Simulation summary

Compound, Space group, Theory, Energy of the nonpolar reference structure relative to the polar phase [meV/atom]
wurtzite aluminum phosphide, P6_3mc, DFT-r2SCAN, 314
GeAsP, C2, r2SCAN+rVV10, 421
orthorhombic MgSiN2, Pna21, DFT-r2SCAN, 267
BaNiC2, Amm2, DFT-r2SCAN, 826
HfGeSe4, Cmc21, r2SCAN+rVV10, 139